Simulation summary

Q: What does r2SCAN give for trigonal Cr2S3?
A: The NN Cr–S separation is 2.38 Å.

Task: estimate the r2SCAN result for cubic Gd4RhIn (F-43m, cubic).
Answer: NN Gd–Rh separation 2.84 Å, In–In nearest-neighbor distance 3.19 Å and NN Gd–In separation 3.28 Å

Q: What does r²SCAN+U give for CuMnTaO6 (P42nm)?
A: The NN Mn–O separation is 1.88 Å, the NN Ta–O separation is 1.95 Å and the NN Cu–O separation is 1.96 Å.

Task: estimate the r²SCAN+rVV10 result for rhombohedral Rb4Sm3PuS8 (R-3m, rhombohedral).
Answer: NN Pu–S separation 2.82 Å, NN Sm–S separation 2.82 Å and NN Rb–S separation 3.32 Å